Simulation summary

Sr19Ca [P4/mmm]
functional: r²SCAN
cohesive energy: 1.81 eV per atom
DOS at EF: 0.69 per eV per atom
Sommerfeld constant without mass enhancement: 32.8 mJ/(mol K²)
D_calc: 2.51 g cm⁻³

Mg2In6Ga [C2/m]
functional: r²SCAN
cohesive energy: 2.33 eV per atom
DOS at EF: 0.38 per eV per atom
Sommerfeld constant without mass enhancement: 8.01 mJ/(mol K²)
D_calc: 6.30 g cm⁻³

K2UPuS4 [P2/m]
functional: r2SCAN+rVV10
cohesive energy: 4.86 eV per atom
DOS at EF: 0.33 per eV per atom
Sommerfeld constant without mass enhancement: 6.16 mJ/(mol K²)
D_calc: 5.33 g cm⁻³
formation enthalpy with spin-orbit coupling: -1.857 eV per atom

YAsS [P4/nmm]
functional: r²SCAN
cohesive energy: 5.10 eV per atom
DOS at EF: 0.07 per eV per atom
Sommerfeld constant without mass enhancement: 0.48 mJ/(mol K²)
D_calc: 5.25 g cm⁻³

KEuFe4P4 [P4/mmm]
functional: r²SCAN
cohesive energy: 4.17 eV per atom
DOS at EF: 0.72 per eV per atom
Sommerfeld constant without mass enhancement: 17.1 mJ/(mol K²)
D_calc: 4.99 g cm⁻³

Pu3Pd4 [R-3]
functional: r²SCAN
cohesive energy: 4.38 eV per atom
DOS at EF: 0.80 per eV per atom
Sommerfeld constant without mass enhancement: 13.30 mJ/(mol K²)
D_calc: 12.76 g cm⁻³
formation enthalpy with spin-orbit coupling: -0.644 eV per atom

LaY4 [R-3m]
functional: r²SCAN
cohesive energy: 4.04 eV per atom
DOS at EF: 0.94 per eV per atom
Sommerfeld constant without mass enhancement: 11.05 mJ/(mol K²)
D_calc: 4.79 g cm⁻³

In3GaSn3 [P-1]
functional: r²SCAN
cohesive energy: 2.76 eV per atom
DOS at EF: 0.47 per eV per atom
Sommerfeld constant without mass enhancement: 7.77 mJ/(mol K²)
D_calc: 7.05 g cm⁻³
formation enthalpy with spin-orbit coupling: 0.075 eV per atom